Calculated properties

PET-OMat-S (machine-learned potential) predicts that beta-hafnium has a volume of the conventional unit cell (2 atoms) of 44.44 Å³.

LDA gives PrFe$_{2}$GaBi [I4mm] a volume of the conventional unit cell (Z = 2) of 185.0 Å³.